DFT results

## LiSc3Cl8 (#166)
r2SCAN+rVV10 results
formation energy: -2.34 eV per atom

## Sr4Mg3F14 (#189)
HSE06 hybrid DFT results
calculated smallest direct gap: 9.26 eV
calculated band gap with SOC: 9.23 eV